DFT results

formula & symmetry & functional & result \\
\hline
Y$_3$Zn$_2$ & P4/mbm & r²SCAN & nearest-neighbour Y–Zn distance 3.02 Å; smallest zinc–zinc separation d$_{min}$ 3.02 Å \\
TlBiMn$_2$Cl$_8$ & P$\bar{1}$ & r²SCAN+U+rVV10 & nearest-neighbour Mn–Cl distance 2.42 Å; nearest-neighbour Bi–Cl distance 2.70 Å; nearest-neighbour Tl–Cl distance 3.08 Å \\
Y$_4$Ni$_2$Zn$_3$ & P2/m & r²SCAN & smallest nickel–nickel separation d$_{min}$ 2.38 Å; nearest-neighbour Y–Ni distance 2.66 Å; nearest-neighbour Ni–Zn distance 2.72 Å \\
ZnIn2S4 & R3m & r²SCAN+rVV10 & nearest-neighbour Zn–S distance 2.29 Å; nearest-neighbour In–S distance 2.44 Å \\
CaMnRhSi$_2$ & I$\bar{4}$m2 & r²SCAN & nearest-neighbour Mn–Si distance 2.41 Å; nearest-neighbour Rh–Si distance 2.41 Å; nearest-neighbour Ca–Si distance 3.10 Å \\
Mn$_2$PtSe$_6$ & C2/m & r²SCAN+rVV10 & nearest-neighbour Mn–Se distance 2.48 Å; nearest-neighbour Pt–Se distance 2.50 Å \\
FrVS$_3$ & P$\bar{1}$ & r²SCAN+rVV10 & smallest sulfur–sulfur separation d$_{min}$ 2.13 Å; nearest-neighbour V–S distance 2.20 Å; nearest-neighbour Fr–S distance 3.42 Å \\
CsLiCeCl5 & C2/c & r²SCAN+U & nearest-neighbour Li–Cl distance 2.41 Å; nearest-neighbour Ce–Cl distance 2.76 Å; nearest-neighbour Cs–Cl distance 3.38 Å \\
BaIr$_2$B$_2$ & I4/mmm & r²SCAN & nearest-neighbour Ir–B distance 2.11 Å; nearest-neighbour Ba–Ir distance 3.48 Å \\
KCuPuTe3 & Cmcm & r²SCAN+rVV10 & nearest-neighbour Cu–Te distance 2.60 Å; nearest-neighbour Pu–Te distance 3.03 Å; nearest-neighbour K–Te distance 3.50 Å \\
La$_4$Ni$_3$Sn$_8$ & Pmm2 & r²SCAN & nearest-neighbour Ni–Sn distance 2.49 Å; smallest tin–tin separation d$_{min}$ 2.86 Å; nearest-neighbour La–Sn distance 3.34 Å \\
BaTiF5 & C2/c & r²SCAN+U & nearest-neighbour Ti–F distance 1.89 Å; nearest-neighbour Ba–F distance 2.59 Å \\